Within r2SCAN+rVV10, As1 P5 in Cm (600 K) is found to have a κ_L along a in a single 100 nm grain of 1.0 W m⁻¹ K⁻¹, an intragrain lattice thermal conductivity along b for a grain size of 100 nm of 16 W m⁻¹ K⁻¹ and a c-axis lattice thermal conductivity of a single 100 nm grain of 1.8 W m⁻¹ K⁻¹. O3 S4 Sr3 V2 in P6_3 (600 K) was studied in r²SCAN, where its κ_L along a in a single 100 nm grain equals 0.62 W m⁻¹ K⁻¹, its intragrain lattice thermal conductivity along b for a grain size of 100 nm equals 0.62 W m⁻¹ K⁻¹ and its c-axis lattice thermal conductivity of a single 100 nm grain equals 1.0 W m⁻¹ K⁻¹. O8 P2 Sc1 V1 in C2/m (600 K) was studied in r2SCAN+U, where its κ_L along a in a single 100 nm grain equals 3.8 W m⁻¹ K⁻¹, its intragrain lattice thermal conductivity along b for a grain size of 100 nm equals 6.1 W m⁻¹ K⁻¹ and its c-axis lattice thermal conductivity of a single 100 nm grain equals 4.5 W m⁻¹ K⁻¹. K3 S8 Sc3 Sn1 in R-3m (600 K) was studied in r²SCAN, where its κ_L along a in a single 100 nm grain equals 1.5 W m⁻¹ K⁻¹, its intragrain lattice thermal conductivity along b for a grain size of 100 nm equals 1.5 W m⁻¹ K⁻¹ and its c-axis lattice thermal conductivity of a single 100 nm grain equals 0.74 W m⁻¹ K⁻¹. Within r²SCAN, boron subphosphide in R-3m (300 K) is found to have a κ_L along a in a single 100 nm grain of 48 W m⁻¹ K⁻¹, an intragrain lattice thermal conductivity along b for a grain size of 100 nm of 48 W m⁻¹ K⁻¹ and a c-axis lattice thermal conductivity of a single 100 nm grain of 42 W m⁻¹ K⁻¹. Within r²SCAN, Cu1 La1 S1 Te1 in P2_1/c (600 K) is found to have a κ_L along a in a single 100 nm grain of 0.65 W m⁻¹ K⁻¹, an intragrain lattice thermal conductivity along b for a grain size of 100 nm of 0.97 W m⁻¹ K⁻¹ and a c-axis lattice thermal conductivity of a single 100 nm grain of 0.72 W m⁻¹ K⁻¹. CdCl2-type cobalt chloride (600 K) was studied in r2SCAN+U+rVV10, where its κ_L along a in a single 100 nm grain equals 3.3 W m⁻¹ K⁻¹, its intragrain lattice thermal conductivity along b for a grain size of 100 nm equals 3.3 W m⁻¹ K⁻¹ and its c-axis lattice thermal conductivity of a single 100 nm grain equals 0.49 W m⁻¹ K⁻¹. Within r²SCAN, chalcopyrite zinc germanium nitride (600 K) is found to have a κ_L along a in a single 100 nm grain of 12 W m⁻¹ K⁻¹, an intragrain lattice thermal conductivity along b for a grain size of 100 nm of 12 W m⁻¹ K⁻¹ and a c-axis lattice thermal conductivity of a single 100 nm grain of 13 W m⁻¹ K⁻¹. Within r2SCAN+U, K2Mn3V2O8(CO3) in P63/m (at 600 K) is found to have a κ_L along a in a single 100 nm grain of 1.3 W m⁻¹ K⁻¹, an intragrain lattice thermal conductivity along b for a grain size of 100 nm of 1.3 W m⁻¹ K⁻¹ and a c-axis lattice thermal conductivity of a single 100 nm grain of 1.4 W m⁻¹ K⁻¹. Within r2SCAN+rVV10, WMoSe2S2 in P-3m1 (at 600 K) is found to have a κ_L along a in a single 100 nm grain of 22 W m⁻¹ K⁻¹, an intragrain lattice thermal conductivity along b for a grain size of 100 nm of 22 W m⁻¹ K⁻¹ and a c-axis lattice thermal conductivity of a single 100 nm grain of 0.46 W m⁻¹ K⁻¹. O12 Rb2 Si4 U1 in P-1 (300 K) was studied in r²SCAN, where its κ_L along a in a single 100 nm grain equals 0.95 W m⁻¹ K⁻¹, its intragrain lattice thermal conductivity along b for a grain size of 100 nm equals 0.57 W m⁻¹ K⁻¹ and its c-axis lattice thermal conductivity of a single 100 nm grain equals 0.77 W m⁻¹ K⁻¹. Within r²SCAN, Cu1 In2 S4 in I-4 (300 K) (remark: metallic, and in good metals electrons carry most of the heat; the lattice part leaves out scattering by electrons, so may be too high) is found to have a κ_L along a in a single 100 nm grain of 2.1 W m⁻¹ K⁻¹, an intragrain lattice thermal conductivity along b for a grain size of 100 nm of 2.1 W m⁻¹ K⁻¹ and a c-axis lattice thermal conductivity of a single 100 nm grain of 2.8 W m⁻¹ K⁻¹. F6 Ir1 Ni1 in R-3 (600 K) was studied in r2SCAN+U, where its κ_L along a in a single 100 nm grain equals 3.7 W m⁻¹ K⁻¹, its intragrain lattice thermal conductivity along b for a grain size of 100 nm equals 3.7 W m⁻¹ K⁻¹ and its c-axis lattice thermal conductivity of a single 100 nm grain equals 4.9 W m⁻¹ K⁻¹. Within r²SCAN, Ba3 Eu1 O9 Ru2 in P6_3/mmc (300 K) is found to have a κ_L along a in a single 100 nm grain of 1.1 W m⁻¹ K⁻¹, an intragrain lattice thermal conductivity along b for a grain size of 100 nm of 1.1 W m⁻¹ K⁻¹ and a c-axis lattice thermal conductivity of a single 100 nm grain of 1.1 W m⁻¹ K⁻¹. Within r2SCAN+U, La2NiPtO6 in P21/c (at 300 K) is found to have a κ_L along a in a single 100 nm grain of 3.2 W m⁻¹ K⁻¹, an intragrain lattice thermal conductivity along b for a grain size of 100 nm of 2.9 W m⁻¹ K⁻¹ and a c-axis lattice thermal conductivity of a single 100 nm grain of 3.2 W m⁻¹ K⁻¹. Cs2 Mo1 Se4 in Pnma (300 K) was studied in r2SCAN+rVV10, where its κ_L along a in a single 100 nm grain equals 0.25 W m⁻¹ K⁻¹, its intragrain lattice thermal conductivity along b for a grain size of 100 nm equals 0.43 W m⁻¹ K⁻¹ and its c-axis lattice thermal conductivity of a single 100 nm grain equals 0.25 W m⁻¹ K⁻¹. Within r²SCAN, Mg1 O6 Te1 Zn2 in C2/c (600 K) is found to have a κ_L along a in a single 100 nm grain of 2.8 W m⁻¹ K⁻¹, an intragrain lattice thermal conductivity along b for a grain size of 100 nm of 3.5 W m⁻¹ K⁻¹ and a c-axis lattice thermal conductivity of a single 100 nm grain of 4.4 W m⁻¹ K⁻¹. Ba2 O5 Y2 in C2/m (300 K) was studied in r²SCAN, where its κ_L along a in a single 100 nm grain equals 3.1 W m⁻¹ K⁻¹, its intragrain lattice thermal conductivity along b for a grain size of 100 nm equals 3.3 W m⁻¹ K⁻¹ and its c-axis lattice thermal conductivity of a single 100 nm grain equals 2.4 W m⁻¹ K⁻¹. Within r2SCAN+U, iron dititanate in C2/c (600 K) is found to have a κ_L along a in a single 100 nm grain of 2.9 W m⁻¹ K⁻¹, an intragrain lattice thermal conductivity along b for a grain size of 100 nm of 3.0 W m⁻¹ K⁻¹ and a c-axis lattice thermal conductivity of a single 100 nm grain of 3.5 W m⁻¹ K⁻¹. Within r2SCAN+rVV10, copper(I) tetrabromoaluminate in P-42c (300 K) is found to have a κ_L along a in a single 100 nm grain of 0.53 W m⁻¹ K⁻¹, an intragrain lattice thermal conductivity along b for a grain size of 100 nm of 0.53 W m⁻¹ K⁻¹ and a c-axis lattice thermal conductivity of a single 100 nm grain of 0.79 W m⁻¹ K⁻¹. Within r²SCAN, K3ScSb2O6 in P-3m1 (at 300 K) is found to have a κ_L along a in a single 100 nm grain of 3.1 W m⁻¹ K⁻¹, an intragrain lattice thermal conductivity along b for a grain size of 100 nm of 3.1 W m⁻¹ K⁻¹ and a c-axis lattice thermal conductivity of a single 100 nm grain of 1.2 W m⁻¹ K⁻¹. Within r2SCAN+U, monoclinic Li2MnO3 (600 K) is found to have a κ_L along a in a single 100 nm grain of 4.8 W m⁻¹ K⁻¹, an intragrain lattice thermal conductivity along b for a grain size of 100 nm of 4.6 W m⁻¹ K⁻¹ and a c-axis lattice thermal conductivity of a single 100 nm grain of 3.1 W m⁻¹ K⁻¹. ordered K1.5Na0.5ThO3 in C2/c (300 K) was studied in r²SCAN, where its κ_L along a in a single 100 nm grain equals 1.6 W m⁻¹ K⁻¹, its intragrain lattice thermal conductivity along b for a grain size of 100 nm equals 1.6 W m⁻¹ K⁻¹ and its c-axis lattice thermal conductivity of a single 100 nm grain equals 1.1 W m⁻¹ K⁻¹. Ni1 O8 V3 in P1 (600 K) was studied in r2SCAN+U, where its κ_L along a in a single 100 nm grain equals 2.7 W m⁻¹ K⁻¹, its intragrain lattice thermal conductivity along b for a grain size of 100 nm equals 2.3 W m⁻¹ K⁻¹ and its c-axis lattice thermal conductivity of a single 100 nm grain equals 2.2 W m⁻¹ K⁻¹.